Simulation summary

According to r²SCAN+U, CuFeO(PO4) [Pnma] has a mass per unit volume of 4.40 g/cm^3 and a decomposition energy ΔEd (compound minus competing phases) of -13 meV atom⁻¹.
According to DFT (LDA), TlBiS2 (thallium bismuth sulfide) [R-3m] has an E_f of -0.4 eV per atom.